Q: What does DFT (PBE) give for SnO in Pbcm?
A: The volume of the conventional unit cell is 157.2 Å³ and the number of atoms in the cell is 8.

Task: estimate the DFT (PBEsol) result for KCrH₃ in Pm3̄m, No. 221.
Answer: volume of the unit cell 56.87 Å³ and number of formula units Z 1